Compound  Space group  Theory  Result
HgZn2SeTe2  I-4m2  revPBE+D3(BJ)  volume of the conventional unit cell 337.3 Å³; number of atoms in the cell 12; volume per atom 28.11 Å³
Al2In3AsSb4  Cm  PET-MAD-S 1.6 (machine-learned potential)  volume of the conventional unit cell 623.0 Å³; number of atoms in the cell 20; volume per atom 31.15 Å³
Ba2Si3Ge  Imm2  PET-MAD-S 1.6 (machine-learned potential)  volume of the conventional unit cell 316.3 Å³; number of atoms in the cell 12; volume per atom 26.35 Å³
SnSrLi2Te2Se2  Fmm2  r²SCAN  volume of the conventional unit cell 921.8 Å³; number of atoms in the cell 32
Ru8Ta5Ti3  Pm-3m  GGA-PBE  volume of the conventional unit cell 247.7 Å³; number of formula units Z 1
CuMgO2  P4/mmm  r²SCAN  volume of the conventional unit cell 39.88 Å³; number of formula units Z 1
alpha-Sn  Fd-3m  GGA-PBEsol  volume of the conventional unit cell 279.7 Å³; number of atoms in the cell 8
NbTa2C3  Immm  r²SCAN  volume of the conventional unit cell 133.9 Å³; number of atoms in the cell 12; volume per atom 11.16 Å³